Simulation summary

When YAu4CuGa2 (P4/mmm) is calculated with r2SCAN+SOC, the cell volume V is 141.1 Å³ and the number of formula units Z is 1.